FeNiPt4 (space group Cmmm) was studied in r2SCAN+SOC, where its spin contribution to the magnetization equals 0.79 T.

Within HSE06, Li3PaO4 (space group I4/mmm) is found to have a theoretical bandgap of 5.01 eV.

Within r2SCAN+U, with independent particles, V3MoO6 (space group R3) (gap: own, wavelength: 365, period: 100, width: 30, height: 150) is found to have an optical constant n of the film at a wavelength of 365 nm of 2.65 and an extinction coefficient k of the film at 365 nm of 0.50.

Within r2SCAN, lithium metaniobate (LiNbO3) (space group C2/c) is found to have an electron effective mass me* at 2° from a of 1.8 m0, an electron effective mass along [010] of 12 m0 and an electron effective mass at 2° from the normal to the ab plane of 20 m0.

Within r2SCAN, SnHfO4 (space group Pmn21) is found to have a lowest optical phonon frequency at Γ (imaginary shown as negative) of 88.07 cm-1 and a mean phonon thermal conductivity κph at a temperature of 300 K of 22.55 W/m-K.

Within r2SCAN, Au2CuGe (space group P4/mmm) is found to have a colour parameter L* of 84, an a* (CIELAB colour) of 0.00, a b* coordinate in CIELAB colour space of 4 and a C*ab of 4.

Within r2SCAN, TbNi2Si2 (space group I4/mmm) is found to have a TCR at 300 K of 0.38 % per K, a resistivity ρ at T = 77 K of 2.4 μΩ-cm, a resistivity of a 8 nm nanowire along the most favorable of the three axes at 300 K of 19 μΩ-cm, an electronic mean free path λ at T = 300 K weighted by contribution to the current of 7.0 nm, a τ_Drude (300 K) of 11 fs and a carrier thermal conductivity at 300 K according to the Wiedemann–Franz law of 43 W/m-K.

Pt(111) on CuAl(10-1), lattice match 2 was studied in r2SCAN+rVV10, where its work of separation W_sep equals 4.42 J m⁻², its minimum interfacial distance equals 2.34 Å and its contact potential equals 1.46 eV.

Within r2SCAN+rVV10, against HSE06's band edges, Si on P's site in zinc-blende InP (space group F-43m) is found to have a defect acceptor level above the valence band edge of 0.19 eV and a deepest defect level measured from the nearest band edge of 0.19 eV.

Within rev-vdW-DF2, ReV2S2Se4 (space group P3m1) is found to have an electronic density of states near the Fermi level (within about 0.2 eV) of 0.548 states/eV per atom, a spin polarization P close to the Fermi level of -20.22 % and a maximum local spin moment of 0.832 μ_B.

Within r2SCAN+U, Ca2AcUO6 (space group R3) is found to have an opposite-spin valence band edge below the VBM of 1.29 eV and an opposite-spin conduction band edge above the CBM of 0.21 eV.

Within PET-OMAD-S (machine-learned potential), TiAg5 (space group P-62m) is found to have a lowest optical phonon frequency at Γ (imaginary shown as negative) of 75.16 cm-1.

Within r2SCAN, Mg2Ir5ZnB2 (space group P4/mbm) is found to have a resistivity–mean free path product along the worst axis of 20.8 ×10⁻¹⁶ Ω m².

SrCa3Cu (space group P21/m) was studied in r2SCAN, where its stiffness coefficient c44 equals 4.4 GPa, its stiffness coefficient c55 equals 10.5 GPa, its stiffness coefficient c66 equals 13.6 GPa, its stiffness coefficient c15 equals 1.7 GPa, its stiffness coefficient c25 equals 2.2 GPa and its stiffness coefficient c35 equals 1.2 GPa.

Within r2SCAN+rVV10, Cs2Cu2PaSe4 (space group C2/m) is found to have a volume of 27.8 Å³ per atom.

Fe2Pd3 (space group Cmcm) was studied in r2SCAN, where its Fermi-level DOS projected onto Fe 3d orbitals (per eV per Fe atom) equals 0.63 and its Fermi-level DOS projected onto Pd 4d orbitals (per eV per Pd atom) equals 0.21.

Within r2SCAN+rVV10, Ca3SnO(110) on As2Se3(010) is found to have a work of separation W_sep of 1.14 J m⁻², a minimum interfacial distance of 2.66 Å and an interface dipole (ID) of -1.95 eV.

LaCuMg2S4 (space group Cmcm) was studied in r2SCAN+SOC, where its a-axis Seebeck coefficient αa (undoped, T = 900 K) equals -346 μV K⁻¹ and its undoped b-axis Seebeck coefficient at 900 K equals -484 μV K⁻¹.

Y3Al (space group Pm-3m) was studied in r2SCAN, where its E_f equals -0.19 eV atom⁻¹.

Within HSE06+SOC, a Cd0.3125Mg0.6875S0.0625Se0.9375/Cd0.5Mg0.5S0.4375Se0.5625 heterostructure, coherently strained to (001)-oriented InP is found to have an electron barrier from Cd0.3125Mg0.6875S0.0625Se0.9375 into Cd0.5Mg0.5S0.4375Se0.5625 of -0.214 eV, a hole barrier from Cd0.3125Mg0.6875S0.0625Se0.9375 into Cd0.5Mg0.5S0.4375Se0.5625 of 0.107 eV, a theoretical band gap Eg of Cd0.3125Mg0.6875S0.0625Se0.9375 of 2.717 eV and a theoretical band gap Eg of Cd0.5Mg0.5S0.4375Se0.5625 of 2.609 eV.

amorphous Hf0.7In0.3O1.85/GaN was studied in r2SCAN with hybrid band edges (remark: a learned potential made the glass), where its hole barrier from GaN into Hf0.7In0.3O1.85 equals 1.189 eV.

a Nb2C(011) contact on Ca3WO6(001) was studied in r2SCAN+rVV10 with HSE06 band edges (remark: this method failed a lab check: a barrier's change between two metals on one substrate), where its n-type Schottky barrier height equals 0.599 eV and its p-type Schottky barrier height equals 4.02 eV.

Bi2Se (space group P-3m1) was studied in r2SCAN+rVV10, where its E_f equals -0.24 eV atom⁻¹.

Within r2SCAN+rVV10, Sb3AsS6 (space group P21/m) is found to have a stiffness coefficient c46 of 5.1 GPa.

The (011) surface of MnP-type NiSi (space group Pnma) (ending in Si over Ni) was studied in r2SCAN, where its isotropic surface stress f (tensile positive) equals -0.4 N/m.

Within r2SCAN+rVV10, Y3SbAs2 (space group P-3m1) is found to have an average Bader charge of Y of 1.79 e, an average Bader charge of Sb of -1.68 e and an average Bader charge of As of -1.84 e.

Ga5P2As3 (space group C2) was studied in GFN1-xTB (tight binding), where its modulus of rigidity (Hill average) equals 32.71 GPa, its E_VRH equals 83.31 GPa, its νH equals 0.274, its Vickers hardness (empirical model) equals 4.939 GPa, its vL (polycrystal) equals 4.818 km s⁻¹ and its vt (polycrystal) equals 2.690 km s⁻¹.

LaCuOSe (space group P4/nmm) was studied in an optimally tuned hybrid (PBE-based, with a spin-orbit correction), where its theoretical direct–fundamental bandgap difference (optimally tuned hybrid functional) equals 0.00 eV.

C13H14MnNO3 (space group C2) was studied in r2SCAN+rVV10 shifted to the HSE06 gap, where its refractive index in the long-wavelength limit equals 1.77, its ion-clamped dielectric constant equals 3.12, its optical constant n at 589 nm equals 1.80, its long-wavelength birefringence equals 0.085, its birefringence at 589 nm equals 0.090 and its Abbe number (νd) equals 34.

Sr2UVS6 (space group P-1) was studied in r2SCAN, where its effective electron mass at 10° to the c direction equals 1.1 m0, its electron effective mass along a direction 22° from [110] equals 2.1 m0 and its electron effective mass along a direction 15° from [1−10] equals 8.4 m0.

Be2C3 (space group Pnnm) (+3.6% uniaxial strain along [010]) was studied in r2SCAN, where its lowest optical phonon frequency at Γ (imaginary shown as negative) equals 255.2 cm-1, its average electronic part of the relative permittivity equals 6.918 and its directionally averaged long-wavelength refractive index equals 2.630.

Sr2RhIrZn6 (space group R-3m) was studied in r2SCAN, where its imaginary dielectric function ε2 (interband only) at 0.5 eV equals 42, its imaginary dielectric function ε2 (interband only) at 0.75 eV equals 25, its imaginary dielectric function ε2 (interband only) at 1 eV equals 17, its imaginary dielectric function ε2 (interband only) at 1.25 eV equals 16, its imaginary dielectric function ε2 (interband only) at 1.5 eV equals 11 and its imaginary dielectric function ε2 (interband only) at 2 eV equals 9.7.